We ran r2SCAN on GaTi$_{2}$Zn (space group P4/mmm) and found that its energy above hull is 37 meV/atom, its cohesive energy is 3.81 eV/atom, its states at Fermi level is 0.38 per eV per atom, its unenhanced Sommerfeld coefficient is 3.56 mJ/(mol K²) and its density is 6.17 g/cm³. We ran r2SCAN on Au$_{3}$Ba$_{3}$Pt$_{2}$ (space group Cmcm) and found that its energy above hull is 57 meV/atom, its cohesive energy is 4.26 eV/atom, its states at Fermi level is 0.23 per eV per atom, its unenhanced Sommerfeld coefficient is 4.24 mJ/(mol K²), its density is 10.01 g/cm³ and its formation energy with spin-orbit coupling is -0.766 eV/atom. When Cu$_{2}$ScZn$_{2}$ (space group I4/mmm) is calculated with r2SCAN, the energy above hull is 101 meV/atom, the cohesive energy is 3.14 eV/atom, the states at Fermi level is 0.47 per eV per atom, the unenhanced Sommerfeld coefficient is 5.55 mJ/(mol K²) and the density is 6.59 g/cm³. We ran r2SCAN on IrSiSr$_{2}$ (space group Amm2) and found that its energy above hull is 57 meV/atom, its cohesive energy is 4.41 eV/atom, its states at Fermi level is 0.44 per eV per atom, its unenhanced Sommerfeld coefficient is 4.12 mJ/(mol K²), its density is 5.93 g/cm³ and its formation energy with spin-orbit coupling is -0.549 eV/atom. When CaCoC2 (space group Cc) is calculated with r2SCAN, the energy above hull is 62 meV/atom, the cohesive energy is 5.62 eV/atom, the states at Fermi level is 0.07 per eV per atom, the unenhanced Sommerfeld coefficient is 0.64 mJ/(mol K²) and the density is 4.09 g/cm³. We ran r2SCAN on AuTaZr (space group P4/nmm) and found that its energy above hull is 57 meV/atom, its cohesive energy is 6.04 eV/atom, its states at Fermi level is 0.80 per eV per atom, its unenhanced Sommerfeld coefficient is 5.67 mJ/(mol K²), its density is 13.52 g/cm³ and its formation energy with spin-orbit coupling is -0.360 eV/atom. When PtRhZn$_{6}$ (space group Pmm2) is calculated with r2SCAN, the energy above hull is 24 meV/atom, the cohesive energy is 2.88 eV/atom, the states at Fermi level is 0.30 per eV per atom, the unenhanced Sommerfeld coefficient is 5.60 mJ/(mol K²), the density is 10.41 g/cm³ and the formation energy with spin-orbit coupling is -0.380 eV/atom. When As$_{3}$CTe$_{4}$Y$_{8}$ (space group R-3m) is calculated with r²SCAN+rVV10, the energy above hull is 22 meV/atom, the cohesive energy is 5.45 eV/atom, the states at Fermi level is 0.36 per eV per atom, the unenhanced Sommerfeld coefficient is 13.8 mJ/(mol K²), the density is 5.92 g/cm³ and the formation energy with spin-orbit coupling is -1.593 eV/atom. We ran r2SCAN on GaSb2O6 (space group P42/mnm) and found that its energy above hull is 117 meV/atom, its cohesive energy is 4.36 eV/atom, its states at Fermi level is 0.18 per eV per atom, its unenhanced Sommerfeld coefficient is 3.69 mJ/(mol K²), its density is 6.46 g/cm³ and its formation energy with spin-orbit coupling is -1.571 eV/atom. We ran r2SCAN on Pt2Zn2Ga (space group P-3m1) and found that its energy above hull is 72 meV/atom, its cohesive energy is 3.95 eV/atom, its states at Fermi level is 0.39 per eV per atom, its unenhanced Sommerfeld coefficient is 4.65 mJ/(mol K²), its density is 12.14 g/cm³ and its formation energy with spin-orbit coupling is -0.499 eV/atom. When Ge$_{2}$In$_{3}$PdSc$_{3}$ (space group P-62m) is calculated with r2SCAN, the energy above hull is 70 meV/atom, the cohesive energy is 4.10 eV/atom, the states at Fermi level is 0.49 per eV per atom, the unenhanced Sommerfeld coefficient is 10.53 mJ/(mol K²) and the density is 6.74 g/cm³. We ran r2SCAN on InNi$_{5}$Te (space group P4/mmm) and found that its energy above hull is 113 meV/atom, its cohesive energy is 4.01 eV/atom, its states at Fermi level is 0.59 per eV per atom, its unenhanced Sommerfeld coefficient is 9.73 mJ/(mol K²), its density is 9.10 g/cm³ and its formation energy with spin-orbit coupling is -0.021 eV/atom.